Within r2SCAN with HSE06 band edges, substitutional Br on the S site in cooperite (PtS) (under the most favorable growth conditions for the defect) (remark: further charges may be stable) is found to have a midgap formation energy of 2.00 eV.
Within r2SCAN+rVV10, non-crystalline Ge$_{0.85}$Si$_{0.1}$La$_{0.05}$O$_{1.98}$ (remark: a learned potential made the glass) is found to have a c$_{v}$ (harmonic, 100 K) of 0.218 J/g·K, a c$_{v}$ (harmonic, 150 K) of 0.315 J/g·K, a c$_{v}$ (harmonic, 200 K) of 0.391 J/g·K, a c$_{v}$ (harmonic, 250 K) of 0.452 J/g·K, a c$_{v}$ (harmonic, 300 K) of 0.500 J/g·K and a c$_{v}$ (harmonic, 400 K) of 0.569 J/g·K.
Within hybrid DFT (HSE06), a pair made of substitutional Mg on the Si site and interstitial Na in α-quartz SiO$_{2}$ in P3$_{2}$21 (remark: the host may rearrange around Mg_Si–Na_i(+2)) is found to have a μ$_{spin}$(q = +2) of 1 Bohr magnetons.
V5Ru6Rh in Immm was studied in DFT (r2SCAN), where its ΔH$_{f}$ equals -0.27 eV atom⁻¹.
Within r2SCAN+U, triclinic SrV$_{2}$(P$_{2}$O$_{7}$)$_{2}$ in P-1 is found to have an average electron effective mass of 21.00 m_e.
La2NTeF in C2/m (on the lattice of La2NSeF) was studied in DFT (PBEsol), where its average electron effective mass equals 1.16 m_e.
orthorhombic YRhIn$_{2}$ in Cmcm was studied in DFT (r2SCAN), where its hyperbolic bandwidth equals 0.00 eV and its average imaginary part of the interband relative permittivity (800–2500 nm) equals 29.
Within DFT (r2SCAN), orthorhombic Ca$_{5}$Ni$_{17}$Ge$_{8}$ in Amm2 is found to have an avg. Bader vol. (Ca) of 13.4 Å^3, an avg. Bader vol. (Ni) of 13.9 Å^3 and an avg. Bader vol. (Ge) of 17.6 Å^3.
InAl4SbP4 in Cm was studied in SevenNet-l3i5 (machine-learned potential), where its cell volume per atom equals 23.6 A^3/atom.
the Au (111)–β-gallia-structured Ga$_{2}$O$_{3}$ (100) interface was studied in r2SCAN+rVV10 (remark: this method failed a lab check: a work of adhesion's change between two substrates), where its work of separation equals 0.65 J/m², its work of adhesion (capped at twice the metal surface energy) equals 0.65 J/m² and its equilibrium contact angle equals 118 deg.
Within DFT (r2SCAN), Pd2AuAl2 in Cmc21 is found to have a calculated band gap with SOC of 0.00 eV.
orthorhombic Ag$_{5}$Ga$_{3}$ in Pmm2 was studied in DFT (r2SCAN), where its avg. Bader charge (Ag) equals -0.07 e and its avg. Bader charge (Ga) equals 0.11 e.
monoclinic Co$_{3}$Si$_{2}$P$_{4}$ in P2$_{1}$/c was studied in DFT (r2SCAN), where its shear modulus equals 119 GPa and its Young modulus equals 290 GPa.
Within r2SCAN+rVV10, rhombohedral Rb$_{2}$K$_{2}$ZnP$_{2}$ in R-3m is found to have a V$_{zz}$(Rb) of -0.032 ×10²¹ V/m², a (V$_{xx}$ − V$_{yy}$)/V$_{zz}$ at the Rb site of 0.00, an absolute value of eQV_zz/h at the rubidium nucleus of 0.102 MHz, a highest-frequency Rb NQR line of 0.051 MHz, a V$_{zz}$(K) of 3.24 ×10²¹ V/m² and a (V$_{xx}$ − V$_{yy}$)/V$_{zz}$ at the K site of 0.00.
orthorhombic CaPt$_{5}$Sn$_{2}$ in Immm was studied in DFT (r2SCAN), where its Pt–Sn nearest-neighbor distance equals 2.57 Å and its Ca–Pt nearest-neighbor distance equals 3.29 Å.
monoclinic RhC$_{2}$O$_{5}$ in P2$_{1}$/c was studied in r2SCAN+rVV10, where its ΔH$_{f}$ equals -1.16 eV atom⁻¹.